DFT results

r2SCAN with spin–orbit coupling run on SnCdCu2Te2S2 (#42), electrons in the conduction band (remark: The undoped crystal's own electrons and holes change the coefficient by 10 μV/K or more up to 10¹⁸ per cm³ at 300 K, up to 10¹⁹ at 600 K and up to 10²⁰ at 900 K, and the second set's often at heavier doping and lower temperature too. Those values hang on the gap, and on giving electrons and holes the same relaxation time. r2SCAN usually makes a gap too narrow. HSE06 gives these bands a gap of 0.53 eV) finished: (S²σ/τ)_max at T = 300 K = 2.9 ×10¹⁰ W/(m K² s), (S²σ/τ)_max at T = 600 K = 8.3 ×10¹⁰ W/(m K² s), (S²σ/τ)_max at T = 900 K = 15 ×10¹⁰ W/(m K² s)
HSE06 with spin–orbit coupling run on Cd2P3I (#15), holes finished: maximum power factor divided by relaxation time at 300 K with a Seebeck coefficient magnitude of at least 100 μV/K = 9.1 ×10¹⁰ W/(m K² s)
HSE06 with spin–orbit coupling run on AlGa2Te3 (#12), holes finished: (S²σ/τ)_max at T = 300 K = 6.8 ×10¹⁰ W/(m K² s), (S²σ/τ)_max at T = 600 K = 14 ×10¹⁰ W/(m K² s), (S²σ/τ)_max at T = 900 K = 22 ×10¹⁰ W/(m K² s)
HSE06 with spin–orbit coupling run on Sr3GeO (#62), electrons in the conduction band finished: maximum power factor divided by relaxation time at 300 K with a Seebeck coefficient magnitude of at least 100 μV/K = 4.4 ×10¹⁰ W/(m K² s)
r2SCAN with spin–orbit coupling run on Cu2MgSnSe4 (I-42m), electrons (remark: The undoped crystal's own electrons and holes change the coefficient by 10 μV/K or more up to 10¹⁸ per cm³ at 600 K and up to 10¹⁹ at 900 K, and the second set's often at heavier doping and lower temperature too. Those values hang on the gap, and on giving electrons and holes the same relaxation time. r2SCAN usually makes a gap too narrow. HSE06 gives these bands a gap of 0.91 eV) finished: (S²σ/τ)_max at T = 300 K = 2.5 ×10¹⁰ W/(m K² s), (S²σ/τ)_max at T = 600 K = 9.1 ×10¹⁰ W/(m K² s), (S²σ/τ)_max at T = 900 K = 18 ×10¹⁰ W/(m K² s)
HSE06 with spin–orbit coupling run on Cd2ZnTe3 (Cc), holes finished: (S²σ/τ)_max at T = 300 K = 5.7 ×10¹⁰ W/(m K² s), (S²σ/τ)_max at T = 600 K = 17 ×10¹⁰ W/(m K² s), (S²σ/τ)_max at T = 900 K = 30 ×10¹⁰ W/(m K² s)
r2SCAN with spin–orbit coupling run on ordered Hf0.75Zr0.25S2 (#166), electrons in the conduction band (remark: The undoped crystal's own electrons and holes change the coefficient by 10 μV/K or more up to 10¹⁸ per cm³ at 900 K, and the second set's often at heavier doping and lower temperature too. Those values hang on the gap, and on giving electrons and holes the same relaxation time. r2SCAN usually makes a gap too narrow. HSE06 gives these bands a gap of 1.69 eV) finished: (S²σ/τ)_max at T = 300 K = 14 ×10¹⁰ W/(m K² s), (S²σ/τ)_max at T = 600 K = 40 ×10¹⁰ W/(m K² s), (S²σ/τ)_max at T = 900 K = 69 ×10¹⁰ W/(m K² s)
HSE06 with spin–orbit coupling run on Ge7Si25 (#1), holes finished: (S²σ/τ)_max at T = 300 K = 13 ×10¹⁰ W/(m K² s), (S²σ/τ)_max at T = 600 K = 37 ×10¹⁰ W/(m K² s), (S²σ/τ)_max at T = 900 K = 63 ×10¹⁰ W/(m K² s)
r2SCAN with spin–orbit coupling run on melilite-type Be2La2GeO7, holes finished: (S²σ/τ)_max at T = 300 K = 5.6 ×10¹⁰ W/(m K² s), (S²σ/τ)_max at T = 600 K = 9.5 ×10¹⁰ W/(m K² s), (S²σ/τ)_max at T = 900 K = 11 ×10¹⁰ W/(m K² s)
HSE06 with spin–orbit coupling run on ordered In2Se0.5S2.5 (#59), electrons in the conduction band finished: (S²σ/τ)_max at T = 300 K = 1.5 ×10¹⁰ W/(m K² s), (S²σ/τ)_max at T = 600 K = 4.2 ×10¹⁰ W/(m K² s), (S²σ/τ)_max at T = 900 K = 7.4 ×10¹⁰ W/(m K² s)
r2SCAN with spin–orbit coupling run on CuAu-ordered AlCuS2, holes finished: maximum power factor divided by relaxation time at 300 K with a Seebeck coefficient magnitude of at least 100 μV/K = 11 ×10¹⁰ W/(m K² s)
r2SCAN with spin–orbit coupling run on Sr2CaSnSe4 (P2/m), holes finished: maximum power factor divided by relaxation time at 300 K with a Seebeck coefficient magnitude of at least 100 μV/K = 7.2 ×10¹⁰ W/(m K² s)
r2SCAN with spin–orbit coupling run on Ga2MgTeO6 (#15), electrons in the conduction band finished: (S²σ/τ)_max at T = 300 K = 6.7 ×10¹⁰ W/(m K² s), (S²σ/τ)_max at T = 600 K = 16 ×10¹⁰ W/(m K² s), (S²σ/τ)_max at T = 900 K = 24 ×10¹⁰ W/(m K² s)
r2SCAN with spin–orbit coupling run on HgTeO3 (#2), holes finished: (S²σ/τ)_max at T = 300 K = 7.9 ×10¹⁰ W/(m K² s), (S²σ/τ)_max at T = 600 K = 15 ×10¹⁰ W/(m K² s), (S²σ/τ)_max at T = 900 K = 20 ×10¹⁰ W/(m K² s)
r2SCAN with spin–orbit coupling run on NpNa5O6 (#12), electrons in the conduction band (remark: The undoped crystal's own electrons and holes change the coefficient by 10 μV/K or more up to 10¹⁹ per cm³ at 600 K and up to 10²⁰ at 900 K, and the second set's often at heavier doping and lower temperature too. Those values, of which some even have their sign reversed, hang on the gap, and on giving electrons and holes the same relaxation time. r2SCAN usually makes a gap too narrow. HSE06 gives these bands a gap of 2.94 eV; The electrons are so heavy that they may hop rather than move in bands, which the calculation assumes) finished: (S²σ/τ)_max at T = 300 K = 0.053 ×10¹⁰ W/(m K² s), (S²σ/τ)_max at T = 600 K = 0.027 ×10¹⁰ W/(m K² s), (S²σ/τ)_max at T = 900 K = 0.017 ×10¹⁰ W/(m K² s)
HSE06 with spin–orbit coupling run on C3H4LiN7O (#2), electrons in the conduction band finished: (S²σ/τ)_max at T = 300 K = 5.0 ×10¹⁰ W/(m K² s), (S²σ/τ)_max at T = 600 K = 9.5 ×10¹⁰ W/(m K² s), (S²σ/τ)_max at T = 900 K = 12 ×10¹⁰ W/(m K² s)
r2SCAN with spin–orbit coupling run on MgSr2SbAs (#36), electrons in the conduction band finished: (S²σ/τ)_max at T = 300 K = 6.0 ×10¹⁰ W/(m K² s), (S²σ/τ)_max at T = 600 K = 17 ×10¹⁰ W/(m K² s), (S²σ/τ)_max at T = 900 K = 31 ×10¹⁰ W/(m K² s)
r2SCAN with spin–orbit coupling run on cubic MoAg2O4, holes finished: (S²σ/τ)_max at T = 300 K = 12 ×10¹⁰ W/(m K² s), (S²σ/τ)_max at T = 600 K = 21 ×10¹⁰ W/(m K² s), (S²σ/τ)_max at T = 900 K = 22 ×10¹⁰ W/(m K² s)
HSE06 with spin–orbit coupling run on dolomite-type SrSnB2O6 (#148), electrons in the conduction band finished: (S²σ/τ)_max at T = 300 K = 3.5 ×10¹⁰ W/(m K² s), (S²σ/τ)_max at T = 600 K = 9.9 ×10¹⁰ W/(m K² s), (S²σ/τ)_max at T = 900 K = 19 ×10¹⁰ W/(m K² s)
HSE06 with spin–orbit coupling run on BaAsS3 (#14), holes finished: (S²σ/τ)_max at T = 300 K = 16 ×10¹⁰ W/(m K² s), (S²σ/τ)_max at T = 600 K = 20 ×10¹⁰ W/(m K² s), (S²σ/τ)_max at T = 900 K = 19 ×10¹⁰ W/(m K² s)
r2SCAN with spin–orbit coupling run on GaAgOS (#14), electrons in the conduction band finished: (S²σ/τ)_max at T = 600 K = 6.6 ×10¹⁰ W/(m K² s), (S²σ/τ)_max at T = 900 K = 12 ×10¹⁰ W/(m K² s)
r2SCAN with spin–orbit coupling run on MgZnS2 (R3m), holes finished: (S²σ/τ)_max at T = 300 K = 18 ×10¹⁰ W/(m K² s), (S²σ/τ)_max at T = 600 K = 49 ×10¹⁰ W/(m K² s), (S²σ/τ)_max at T = 900 K = 78 ×10¹⁰ W/(m K² s)
r2SCAN with spin–orbit coupling run on Ta2Ba3O8 (#166), electrons in the conduction band finished: maximum power factor divided by relaxation time at 900 K with a Seebeck coefficient magnitude of at least 100 μV/K = 13 ×10¹⁰ W/(m K² s)
HSE06 with spin–orbit coupling run on AgF (#194), electrons in the conduction band finished: (S²σ/τ)_max at T = 300 K = 2.8 ×10¹⁰ W/(m K² s), (S²σ/τ)_max at T = 600 K = 7.8 ×10¹⁰ W/(m K² s), (S²σ/τ)_max at T = 900 K = 14 ×10¹⁰ W/(m K² s)